Simulation summary

Crystal, Space group, Method, Cell volume [Å³], Number of formula units Z
LaRh3Ga2, P6/mmm, MACE-MPA-0 (machine-learned potential), 107.3, 1
cubic Li3Bi, -, DFT (r2SCAN), 301.1, 4